Formula & Space group & System & Method & Remark & Result & experiment \\
\hline
Dy2OS2 & P21/c & Mg on Dy's site, site 4e at 0.08 0.14 0.32 & r2SCAN with HSE06 band edges & further charges may be stable & zero phonon line (electron capture at charge 0) 3.18 eV; relaxation energy (electron capture at charge 0) 0.76 eV; mean phonon energy (electron capture at charge 0) 30 meV; lower bound on the Huang Rhys factor (electron capture at charge 0) 25.4; classical barrier to nonradiative capture (electron capture at charge 0) 1.94 eV; emission peak if radiative (electron capture at charge 0) 2.43 eV & - \\
CaFeSi & P4/nmm & - & r2SCAN & - & bulk modulus 63 GPa & - \\
Ti6W7S26 & Cm & NSP calculation & r2SCAN+rVV10 & - & density 5.49 g/cm³; cohesive energy 5.47 eV/atom; states at Fermi level 0.132 per eV per atom & - \\
Gd2AlGe2 & C2/c & - & r2SCAN & - & mean Bader charge (Gd) 1.36 e; mean Bader charge (Al) 0.62 e; mean Bader charge (Ge) -1.68 e & - \\
Tl5BiF8 & R-3m & - & r2SCAN & - & mean Bader charge (Tl) 0.85 e; mean Bader charge (Bi) 2.21 e; mean Bader charge (F) -0.81 e & - \\
Rb3CrO3F3 & R3 & - & HISS & - & calculated smallest direct gap 4.956 eV; shear modulus (Hill average) 11.91 GPa; Young's modulus (Hill average) 31.71 GPa; elastic constant C11 49.10 GPa; elastic constant C12 26.41 GPa; elastic constant C13 21.98 GPa & - \\
A15 Nb3Ge & Pm-3n & - & BEEF-vdW & - & density 8.46 g/cm³; energy above competing phases 46 meV/atom; states at Fermi level 1.78 per eV per atom & density = 8.47 g/cm³ (β-W type, X-ray density) \\
Al2Ti4O11 & P-1 & - & SevenNet-l3i5+D3(BJ) (machine-learned potential) & - & lowest optical phonon at the zone centre (negative if imaginary) 71.24 cm⁻¹ & - \\
Sc4TiTaMo4C10 & R-3m & - & r2SCAN with the coupling to phonons & - & Sommerfeld coefficient γ in r2SCAN 52.95 mJ/(mol K²) & - \\
ordered Hf0.5Zr0.5Se0.5S2.5 & Pm & - & r2SCAN+SOC & The undoped crystal's own electrons and holes change the coefficient by 10 μV/K or more up to 10¹⁸ per cm³ at 900 K, and the second set's often at heavier doping and lower temperature too. Those values hang on the gap, and on giving electrons and holes the same relaxation time. r2SCAN usually makes a gap too narrow. HSE06 gives these bands a gap of 1.76 eV & undoped conductivity over relaxation time (600 K) 6.9e-05 ×10¹⁸ per Ω m s; undoped conductivity over relaxation time (900 K) 0.0075 ×10¹⁸ per Ω m s & - \\
Ni2AuGa2 & P4/mbm & - & r2SCAN & - & volume 13.3 Å³/atom & - \\
C13H14N6O6 & P-1 & - & r2SCAN+rVV10 & - & energy above hull 183 meV/atom; cohesive energy 4.96 eV/atom; density 1.68 g/cm³ & - \\